Calculated properties

Crystal  Symmetry  Functional  Result
cubic AgCu3TiTe4  P-43m  r²SCANh  conventional cell volume 231.3 Å³; number of formula units Z 1
tetragonal RhCo3Al4  P4/mmm  PET-OMat-S (machine-learned potential)  conventional cell volume (Z = 1) 96.82 Å³
La4NiIn3  Pmm2  SG4  volume of the conventional unit cell (Z = 1) 231.7 Å³
SrLa3Mg4  I4/mmm  PET-OMat-S (machine-learned potential)  conventional cell volume 1037 Å³; number of atoms in the cell 32
cubic NbPtIn  F-43m  DFT (LDA)  volume of the conventional unit cell (12 atoms) 233.0 Å³
tetragonal ZrSnTe  P4/nmm  PET-OMAD-S (machine-learned potential)  cell volume V 141.9 Å³; number of formula units Z 2
orthorhombic KNi2Te2  Fmmm  DFT (r2SCAN)  unit cell volume (Z = 4) 478.6 Å³; volume per atom 23.93 Å³
orthorhombic titanium(III) oxybromide (TiOBr)  Pmmn  revPBE  volume of the conventional unit cell (6 atoms) 149.0 Å³
ScCuO3  R-3c  SevenNet-0 (machine-learned potential)  unit cell volume (hexagonal axes) 306.5 Å³; number of atoms in the cell 30; volume per atom 10.22 Å³
monoclinic tungsten sulfide selenide (WSeS)  C2/m  PET-OMat-S+D3(BJ) (machine-learned potential)  unit-cell volume 452.2 Å³; number of formula units Z 8; volume per atom 18.84 Å³
tetragonal ScHgInC2  P-4m2  MACE-MPA-0 (machine-learned potential)  cell volume V 89.04 Å³; number of formula units Z 1; volume per atom 17.81 Å³
α-beryllium sulphate  -  MACE-MPA-0 (machine-learned potential)  cell volume V (Z = 2) 148.5 Å³; volume per atom 12.37 Å³